| formula | space group | system | theory | remark | result |
|---|---|---|---|---|---|
| potassium vanadium chloride K2VCl6 | Immm, #71 | - | r2SCAN+U+rVV10 | - | magnetisation 0.052 T |
| C16H12Ag2N8 | P-1, #2 | electron transport | HSE06 with spin–orbit coupling | The electrons are so heavy that they may hop rather than move in bands, which the calculation assumes | Seebeck coefficient at 600 K (doping 1e+18 per cm³) -701 μV/K; Seebeck coefficient at 600 K (doping 1e+19 per cm³) -503 μV/K; Seebeck coefficient at 600 K (doping 1e+20 per cm³) -303 μV/K; Seebeck coefficient at 600 K (doping 1e+21 per cm³) -91 μV/K |
| rubidium actinium sulfide RbAcS2 | P6_3/mmc, #194 | - | optB86b-vdW | - | electron effective mass 0.63 electron masses |
| Ge2IrTe2Se2 | C2/m, #12 | - | r2SCAN+rVV10 | - | states at the Fermi level per eV per atom of its element (Ge 4s) 0.044; states at the Fermi level per eV per atom of its element (Ge 4p) 0.089; states at the Fermi level per eV per atom of its element (Ir 5d) 0.32; states at the Fermi level per eV per atom of its element (Te 5s) 0.012; states at the Fermi level per eV per atom of its element (Te 5p) 0.39; states at the Fermi level per eV per atom of its element (Se 4p) 0.45 |
| Co3Se4O10Cl2 | C2/m, #12 | - | r2SCAN+U | - | effective density of valence states at 300 K 1.2e+20 per cm³; distance to the next valence band of its spin 0.07 eV; distance to the valence top of the other spin 0.09 eV |
| LiTl2MnBr5 | Cmc21 | - | r2SCAN+U+rVV10 | - | electron mass (along a) 0.39 m_e; electron mass (along c) 0.57 m_e; electron mass (along b) 11 m_e |
| Ta4N5 | I4/m | - | DFT-PBEsol | - | magnetic moment 0.00 μB per atom |
| Ba-Ru-Pd-Ga compound Ba2RuPdGa6 | R-3m, #166 | - | DFT-r2SCAN | - | wavelength (dip in reflectance) 660 nm; reflectance (dip in reflectance) 48 % |
| C17H19ClO | P-1, #2 | - | r2SCAN+rVV10 shifted to the HSE06 gap | - | onset of direct absorption at 1 per μm 5.17 eV; computed onset above band gap 0.05 eV; onset of direct absorption at 10 per μm 5.20 eV; direct absorption at 589 nm 0.00 per μm; efficiency of an ideal solar cell 0.5 μm thick by direct absorption 0.0 % |
| rubidium erbium thulium telluride Rb3ErTm2Te6 | C2/m, #12 | - | r2SCAN+rVV10 | - | distance to the next valence band 0.00 eV |
| Heusler Ru2TiSn | - | at 600 K | DFT-r2SCAN | - | frequency below which heat is carried (50%) 116 cm-1; frequency below which heat is carried (90%) 215 cm-1 |
| Ba6AmCl2F12 | P-6, #174 | - | DFT-r2SCAN | - | magnetisation 0.20 T |